First-principles data

Crystal  Space group  Theory  Result
Ac3Cu2RuO9  C2/m  r2SCAN+U  energy above the ground-state hull 14 meV per atom; density of states at the Fermi level 0.05 per eV per atom; unenhanced Sommerfeld coefficient γ 1.8 mJ/(mol K²); calculated density 9.07 g/cm^3; E_form (SOC) -2.408 eV per atom
Ca2NiIO6  P2_1/c  r2SCAN+U  energy above the ground-state hull 116 meV per atom; density of states at the Fermi level 0.08 per eV per atom; unenhanced Sommerfeld coefficient γ 1.9 mJ/(mol K²); calculated density 5.01 g/cm^3; E_form (SOC) -1.804 eV per atom
CrNi14Ge  P4/mmm  DFT-r2SCAN  energy above the ground-state hull 31 meV per atom; atomization energy per atom 4.56 eV per atom; density of states at the Fermi level 1.06 per eV per atom; unenhanced Sommerfeld coefficient γ 39.8 mJ/(mol K²); calculated density 9.08 g/cm^3
Ca2Pt4CuSn3  P-4m2  DFT-r2SCAN  energy above the ground-state hull 69 meV per atom; atomization energy per atom 4.77 eV per atom; density of states at the Fermi level 0.50 per eV per atom; unenhanced Sommerfeld coefficient γ 11.7 mJ/(mol K²); calculated density 10.25 g/cm^3; E_form (SOC) -0.690 eV per atom
PdGeS  Pca2_1  DFT-r2SCAN  vibrational entropy S_vib at T = 50 K 5.1 J/(mol K); vibrational entropy S_vib at T = 100 K 22.2 J/(mol K); vibrational entropy S_vib at T = 200 K 57.0 J/(mol K); vibrational entropy S_vib at T = 298 K 82.8 J/(mol K); vibrational entropy S_vib at T = 600 K 132.3 J/(mol K); vibrational entropy S_vib at T = 1000 K 170.1 J/(mol K)
CrPdAu2  Fm-3m  DFT-r2SCAN  energy above the ground-state hull 34 meV per atom; atomization energy per atom 3.72 eV per atom; density of states at the Fermi level 0.43 per eV per atom; unenhanced Sommerfeld coefficient γ 4.04 mJ/(mol K²); calculated density 13.87 g/cm^3; E_form (SOC) -0.115 eV per atom
Ag2SnTe2S  Cmc2_1  r2SCAN+rVV10  vibrational entropy S_vib at T = 50 K 66.0 J/(mol K); vibrational entropy S_vib at T = 100 K 132.0 J/(mol K); vibrational entropy S_vib at T = 200 K 220.2 J/(mol K); vibrational entropy S_vib at T = 298 K 277.2 J/(mol K); vibrational entropy S_vib at T = 600 K 379.2 J/(mol K); vibrational entropy S_vib at T = 1000 K 455.4 J/(mol K)
YFe2Al10  Cmcm  DFT-r2SCAN  energy above the ground-state hull 0.0 meV per atom; atomization energy per atom 4.10 eV per atom; density of states at the Fermi level 0.28 per eV per atom; unenhanced Sommerfeld coefficient γ 8.7 mJ/(mol K²); calculated density 3.91 g/cm^3